LaCO (space group C2/m, monoclinic) / r2SCAN / energy above hull 34 meV/atom / cohesive energy 6.92 eV/atom / density 5.34 g/cm³
CoEuGe$_3$ (space group I4mm, tetragonal) / r2SCAN / electrons per atom (filled shells, Ge 4s) 1.4 / band centre from the Fermi level (filled shells, Ge 4s) -8.47 eV / electrons per atom (filled shells, Ge 4p) 2.6 / band centre from the Fermi level (filled shells, Ge 4p) -3.29 eV
WBeN$_2$ (space group R3m, rhombohedral), (10$\bar{1}$4) face / r2SCAN (remark: may be polar) / surface energy 2.87 J/m2
Y4Bi2PSe (space group P2/m) / r²SCAN+rVV10 / colour CIELAB (L*) 64 / colour CIELAB (a*) 1 / colour CIELAB (b*) -6 / colour CIELAB (C*) 6
Rh$_2$FeCuO$_5$ (space group R3m, rhombohedral) / r²SCAN+U / largest atomic moment 3.68 μB / magnetisation 0.00 T / lead of parallel spins over the best other order -293 meV per magnetic atom
GaAg$_8$ (space group I4/mmm, tetragonal) / OFR2 (remark: doubtful: it includes the strain energy of another functional's geometry) / formation energy 0.00 eV/atom
Fe12Ge3As2 (space group R32) / r²SCAN + SOC / magnetic anisotropy constant -0.81 MJ/m³ / magnetic anisotropy energy -0.093 meV per magnetic atom / spin magnetisation 1.71 T
SnIn$_2$Mg$_5$ (space group Immm, orthorhombic) / r2SCAN / width of hyperbolic range 0.00 eV / mean interband ε2 from 800 to 2500 nm 48
CuNa$_2$P (space group Cmcm, orthorhombic) / r2SCAN / static dielectric constant 14.4
Mg$_3$Te$_2$Se (space group Cc, monoclinic), Se interstitial ($\mathrm{Se_{i}}$) / r²SCAN+rVV10 with HSE06 band edges / unpaired electrons (charge +2) 0.00 / unpaired electrons (charge +1) 1 / unpaired electrons (charge 0) 0.00 / unpaired electrons (charge -2) 0.00
Mg6FeO8 (space group Fm-3m) / r²SCAN+U / bulk modulus 153 GPa
Co$_2$BaGe$_2$ (space group I4/mmm, tetragonal) / PBEsol+U / volume 18.9 Å³/atom
TiHfSe$_2$Te$_2$ (space group Cm, monoclinic), 2D slab, 3 layers thick / r²SCAN+D3(BJ) / mean distance to the nearest neighbour 2.655 Å / height between the outermost atoms 16.53 Å / mean spacing of the layers 6.498 Å
Ga$_2$Na$_8$O$_7$ (space group P2$_1$/c, monoclinic), antisite Na on the Ga sublattice ($\mathrm{Na_{Ga}}$), 4e Wyckoff site, (x, y, z) = (0.19, 0.72, 0.15) / r²SCAN with HSE06 band edges (remark: further charges may be stable) / emission width at 300 K (hole capture at charge -2) 0.50 eV
K3PdIn3O8 (space group R-3m) / r2SCAN / energy above hull 0.0 meV/atom / cohesive energy 4.03 eV/atom / density 5.16 g/cm³
Ta6S (space group C2/c) / r2SCAN / permittivity at 633 nm (ε1) 4.9 / permittivity at 633 nm (ε2) 27
AgPt$_3$Ni$_2$ (space group P4/mmm, tetragonal) / r2SCAN / nearest neighbours (Ni–Pt) 2.58 Å / nearest neighbours (Ag–Ag) 2.75 Å
Nb$_4$Zr$_4$Yb$_2$C$_9$ (space group R$\bar{3}$m, rhombohedral), (0001) face / r2SCAN / surface energy 0.75 J/m2
ZnCdMg$_2$O$_4$ (space group I$\bar{4}$2m, tetragonal), Tb at the Cd position ($\mathrm{Tb_{Cd}}$), optimal growth conditions for forming the defect / r²SCAN with HSE06 band edges (remark: further charges may be stable) / formation energy with Fermi level in mid gap -0.17 eV
IrMgGe (space group P$\bar{6}$2m, hexagonal), (10$\bar{1}$0) face, 22.8 Å slab / SevenNet-0 (machine-learned potential) / surface energy 1.11 J/m2
Nb2Pd (space group Fmmm), -1% biaxial strain in the (100) plane / LDA / density of states within about 0.2 eV of the Fermi level 0.670 states/eV per atom / mean Fermi velocity 5.204 10⁵ m/s / energy relative to the unstrained cell 1.676 meV/atom / mean in-plane stress, positive in tension -1.555 GPa
SnSc$_6$Si$_2$Se$_3$ (space group C2/m, monoclinic) / r2SCAN / states at Fermi level with spin-orbit coupling 0.23 per eV per atom
Zn$_2$CdSe$_3$ (space group P3m1, trigonal), at p = 1.5 GPa / r2SCAN / lowest optical phonon at the zone centre (negative if imaginary) 35.11 cm⁻¹
monoclinic gallium oxide, Ga–Be defect pair ($\mathrm{Ga_{i}}$–$\mathrm{Be_{Ga}}$) / r2SCAN (remark: Be_Ga–Ga_i(+2) has rearranged away from the named sites; the host may rearrange around Be_Ga–Ga_i(0); at or just beyond a band edge in HSE06) / transition level above valence band (+2/0) 3.44 eV